Computed values

hybrid DFT (HSE06) gives monoclinic Li2MgZrSe4 (P2/m, monoclinic) a calculated smallest valence-to-conduction band gap at the same k-point of 1.302 eV and a harmonic average of the effective mass of holes over crystal directions of 0.445 m0. PBEsol0 gives tetragonal BeCd3S4 (I-42m, tetragonal) (uniaxial [110] strain of +1%) a calculated smallest valence-to-conduction band gap at the same k-point of 3.214 eV.